With HSE, we obtain for interstitial Ag in amorphous MgAl2O4 (remark: this method failed its lab check; a learned potential made the glass) a standard deviation over sites of the transition level above valence band (+2/+1) of 0.31 eV, a standard deviation over sites of the transition level above valence band (+1/0) of 0.59 eV, a standard deviation over sites of the transition level above valence band (0/-1) of 0.33 eV and a standard deviation over sites of the transition level above valence band (+1/-1) of 0.42 eV.

Calculations on orthorhombic potassium gold plutonium selenide (KAuPuSe3) in #63 with r2SCAN+rVV10 yield a nearest neighbours (Au–Se) of 2.54 Å, a nearest neighbours (Pu–Se) of 2.86 Å and a nearest neighbours (K–Se) of 3.31 Å.